With r2SCAN+U+rVV10, we obtain for Mn4NI5 (space group I-4) a total magnetic moment of 0.00 μB per formula unit.
With DFT-PBEsol, we obtain for MoNiSi (space group F-43m) (remark: another spin order may be lower) a net magnetic moment of 1.13 μB/formula unit.
Calculations on α-Cr2O3 with DFT-PBE (remark: in its own antiferromagnetic order) yield a total magnetic moment of 0.00 μB per formula unit.
Calculations on MnFe3 (space group P63/mmc) with MVS yield a total spin moment of 12.51 μB per formula unit.